Simulation summary

[r2SCAN] Ti4LiN5 (space group I4/m), spin-orbit: if heavy: resistivity at 300 K of a square wire 8 nm wide in r2SCAN, with any correction for spin-orbit coupling = 29.9 μΩ cm, product of density and phonon-limited resistivity at 300 K = 143.1 μΩ cm g/cm³
[r2SCAN] Al3Si2 (space group Pmma), spin-orbit: if heavy: resistivity at 300 K of a square wire 8 nm wide in r2SCAN, with any correction for spin-orbit coupling = 13.2 μΩ cm